First-principles data

DFT-PBEsol gives Cd2Mg2S3Te in Pm, No. 6 a unit-cell volume of 207.1 Å³, a number of atoms in the cell of 8 and a volume per atom of 25.89 Å³. SevenNet-0 (machine-learned potential) predicts that Mn2PI in R-3m (remark: not the ground state; doubtful: it relaxed to a cell whose proportions differ from the given one's by over 8%) has a unit cell volume (hexagonal axes, 12 atoms) of 254.3 Å³. DFT-PBEsol gives post-perovskite calcium metastannate a cell volume (20 atoms) of 242.8 Å³. DFT-r2SCAN gives ScRuGa2 in Fm-3m, No. 225 a volume of the conventional unit cell of 244.4 Å³ and a number of formula units Z of 4.